Compound & Space group & Method & Remark & Ratio of bulk modulus to shear modulus & Speed of sound (longitudinal) [km/s] & Shear sound velocity [km/s] & vm [km/s] & Debye temperature [K] & κL,min [W m-1 K-1] \\
\hline
AsSeS & P21 & r²SCAN+rVV10 & - & 2.54 & 2.25 & 1.14 & 1.28 & 128 & 0.28 \\
Ba2In5Ga3 & P-4m2 & DFT-r2SCAN & metallic, and in good metals electrons carry most of the heat & 2.02 & 3.38 & 1.84 & 2.06 & 204 & 0.43 \\